First-principles data

When Ba2AuZnN [P21/m] is calculated with r²SCAN+rVV10, the absorptive part of the interband relative permittivity at 0.5 eV is 29, the absorptive part of the interband relative permittivity at 0.75 eV is 19, the absorptive part of the interband relative permittivity at 1 eV is 9.1, the absorptive part of the interband relative permittivity at 1.25 eV is 7.2, the absorptive part of the interband relative permittivity at 1.5 eV is 6.5 and the absorptive part of the interband relative permittivity at 2 eV is 5.5.
We ran DFT (r2SCAN) on Pt2Ag5Au5 [C2/m] and found that its absorptive part of the interband relative permittivity at 0.5 eV is 83, its absorptive part of the interband relative permittivity at 0.75 eV is 63, its absorptive part of the interband relative permittivity at 1 eV is 34, its absorptive part of the interband relative permittivity at 1.25 eV is 17, its absorptive part of the interband relative permittivity at 1.5 eV is 14 and its absorptive part of the interband relative permittivity at 2 eV is 12.
When CuIn2 [C2/c] is calculated with DFT (r2SCAN), the absorptive part of the interband relative permittivity at 3 eV is 8.4 and the absorptive part of the interband relative permittivity at 5 eV is 2.9.
We ran DFT (r2SCAN) on SrCu6Ge2 [P4/mmm] and found that its absorptive part of the interband relative permittivity at 0.5 eV is 47, its absorptive part of the interband relative permittivity at 0.75 eV is 52, its absorptive part of the interband relative permittivity at 1 eV is 30, its absorptive part of the interband relative permittivity at 1.25 eV is 25, its absorptive part of the interband relative permittivity at 1.5 eV is 16 and its absorptive part of the interband relative permittivity at 2 eV is 15.
We ran r²SCAN+rVV10 on Y2As [Pnma] and found that its absorptive part of the interband relative permittivity at 3 eV is 11 and its absorptive part of the interband relative permittivity at 5 eV is 8.2.
When Ni7Ir3Si4 [C2/m] is calculated with DFT (r2SCAN), the absorptive part of the interband relative permittivity at 0.5 eV is 64, the absorptive part of the interband relative permittivity at 0.75 eV is 44, the absorptive part of the interband relative permittivity at 1 eV is 37, the absorptive part of the interband relative permittivity at 1.25 eV is 33, the absorptive part of the interband relative permittivity at 1.5 eV is 29 and the absorptive part of the interband relative permittivity at 2 eV is 24.
We ran DFT (r2SCAN) on Y3AuC2 [P63/mmc] and found that its absorptive part of the interband relative permittivity at 0.5 eV is 2.8, its absorptive part of the interband relative permittivity at 0.75 eV is 4.8, its absorptive part of the interband relative permittivity at 1 eV is 7.1, its absorptive part of the interband relative permittivity at 1.25 eV is 11, its absorptive part of the interband relative permittivity at 1.5 eV is 23 and its absorptive part of the interband relative permittivity at 2 eV is 32.
We ran DFT (r2SCAN) on Sr4Pt2Cu [R-3m] and found that its absorptive part of the interband relative permittivity at 3 eV is 7.7 and its absorptive part of the interband relative permittivity at 5 eV is 3.8.